formula & space group & method & result \\
\hline
VMoP$_{2}$ & Pmc2$_{1}$ & N12 & volume of the conventional unit cell (Z = 2) 105.3 Å³ \\
Mo & - & DFT-PBE & cell volume 31.60 Å³; number of atoms in the cell 2 \\
NaCl-type SnS & - & DFT (LDA) & volume of the conventional unit cell (Z = 4) 183.9 Å³ \\
Ni$_{17}$O$_{24}$ & P2/m & r²SCAN+U & volume of the unit cell (Z = 1) 412.9 Å³ \\
NaP$_{3}$O$_{4}$Br$_{2}$ & Amm2 & PBEsol+D3(BJ) & unit cell volume (20 atoms) 275.5 Å³ \\
FePtPd$_{2}$ & F-43m & EAM (force field) & conventional cell volume (16 atoms) 220.3 Å³; volume per atom 13.77 Å³ \\
Na$_{2}$SiSe$_{3}$ & P2$_{1}$/c & MACE-MPA-0 (machine-learned potential) & unit cell volume 636.4 Å³; number of atoms in the cell 24 \\
Ti$_{4}$GeCSn$_{2}$ & Pm & DFT-PBE & unit cell volume 154.5 Å³; number of formula units Z 1 \\
ThCN & C2/c & DFT (r2SCAN) & volume of the unit cell (Z = 8) 408.2 Å³ \\
La$_{2}$Zr$_{2}$BiPb & Imma & DFT-PBEsol & cell volume (24 atoms) 685.4 Å³ \\
ZrCd$_{3}$ & Pm-3m & DFT (r2SCAN) & conventional cell volume 84.32 Å³; number of atoms in the cell 4 \\
SrPb2SnTe4 & P4/mmm & DFT (r2SCAN) & unit cell volume 280.9 Å³; number of formula units Z 1 \\
Sr$_{3}$CrO$_{5}$ & Pmmm & r²SCAN+U & unit cell volume 125.2 Å³; number of atoms in the cell 9 \\
AlN & - & rSCAN & volume of the unit cell 41.60 Å³; number of formula units Z 2 \\
AuS & C2/m & r²SCAN+rVV10 & cell volume (Z = 4) 172.4 Å³ \\
ZrTi$_{6}$Sb$_{6}$ & P6/mmm & DFT (r2SCAN) & unit cell volume (13 atoms) 259.7 Å³; volume per atom 19.98 Å³ \\
TiCl$_{2}$ & Fmm2 & r²SCAN+D3(BJ) & unit cell volume (12 atoms) 230.3 Å³; volume per atom 19.19 Å³ \\
Ti3Si7 & Cmcm & DFT (r2SCAN) & conventional cell volume (Z = 4) 573.6 Å³ \\
HfMnP & P-62m & DFT-PBEsol & unit-cell volume 122.1 Å³; number of formula units Z 3 \\
BiTaO$_{4}$ & C2 & PET-OMAD-S (machine-learned potential) & volume of the unit cell 183.5 Å³; number of atoms in the cell 12 \\
ReMoO$_{6}$ & Pmm2 & SevenNet-l3i5 (machine-learned potential) & volume of the conventional unit cell (Z = 1) 111.4 Å³; volume per atom 13.93 Å³ \\
Mn$_{2}$FeCoNi$_{2}$ & P3m1 & SevenNet-l3i5 (machine-learned potential) & cell volume V (6 atoms) 69.36 Å³; volume per atom 11.56 Å³ \\
GaOCl & Pmmn & MACE-MPA-0+D3(BJ) (machine-learned potential) & unit cell volume 98.91 Å³; number of formula units Z 2 \\
Pd2CuAl3 & P4/mmm & PET-MAD-S 1.6 (machine-learned potential) & volume of the unit cell (6 atoms) 82.52 Å³ \\
Sc$_{4}$SiS$_{3}$ & I4/mmm & DFT (r2SCAN) & unit-cell volume 295.2 Å³; number of formula units Z 2 \\
ScTi$_{2}$Al$_{5}$ & I4/mmm & DFT (r2SCAN) & unit cell volume (16 atoms) 266.2 Å³ \\
ordered AgIn$_{0.9375}$Ga$_{0.0625}$SeS & C2 & HSEsol & unit cell volume 3231 Å³; number of atoms in the cell 128; volume per atom 25.24 Å³ \\
Pd & - & DFT-PBEsol & cell volume (4 atoms) 58.38 Å³ \\
Al$_{4}$NP$_{3}$ & R3m & hybrid DFT (HSE06) & unit cell volume (hexagonal axes) 426.9 Å³; number of atoms in the cell 24 \\
HfMo$_{2}$Si$_{2}$C$_{5}$ & P3m1 & DFT (LDA) & conventional cell volume 119.4 Å³; number of formula units Z 1 \\
Al2SbBi & I-42d & DFT-PBEsol & unit cell volume (16 atoms) 488.4 Å³ \\
ZrTiV$_{2}$Co$_{4}$Si$_{4}$ & Pm & PET-OMat-S (machine-learned potential) & volume of the conventional unit cell 156.1 Å³; number of formula units Z 1 \\